{"formula": "ScCo2 intermetallic", "sg": "#227", "xc": "rVV10", "spin moment at the Sc site [Bohr magnetons]": 0.22, "spin moment at the Co site [Bohr magnetons]": 1.06}